DFT results

Formula	Space group	Method	Remark	Result
hexagonal DyPtAs	P63/mmc, #194	DFT (r2SCAN)	-	percent change in lattice parameter a per 1% change in volume 0.20; percent change in lattice parameter c per 1% change in volume 0.60
tetragonal YPt5Al2	I4/mmm, #139	DFT (r2SCAN)	-	percent change in lattice parameter a per 1% change in volume 0.32; percent change in lattice parameter c per 1% change in volume 0.36
tetragonal TbFe2B2	I4/mmm, #139	DFT (r2SCAN)	In frozen waves, with the same functional and other k-points, the mode nearest to the one at 322 cm⁻¹ lies at 306, so that frequency is doubtful	percent change in lattice parameter a per 1% change in volume 0.26; percent change in lattice parameter c per 1% change in volume 0.49
β-V2N	P-31m, #162	DFT (r2SCAN)	-	percent change in lattice parameter a per 1% change in volume 0.34; percent change in lattice parameter c per 1% change in volume 0.32
Mg3BN3	P4/mmm	DFT (r2SCAN)	-	percent change in lattice parameter a per 1% change in volume 0.35; percent change in lattice parameter c per 1% change in volume 0.30
tetragonal Ag2ZnSiTe4	I-4, #82	r2SCAN+rVV10	-	percent change in lattice parameter a per 1% change in volume 0.30; percent change in lattice parameter c per 1% change in volume 0.39
rhombohedral Ba3Ta2O8	R-3m, #166	DFT (r2SCAN)	-	percent change in lattice parameter a per 1% change in volume 0.46; percent change in lattice parameter c per 1% change in volume 0.08
monoclinic Sc2O2(SeO3)	P21/c, #14	DFT (r2SCAN)	-	percent change in lattice parameter a per 1% change in volume 0.47; relative change in lattice constant b (%) for a volume expansion of 1% 0.33; percent change in lattice parameter c per 1% change in volume 0.30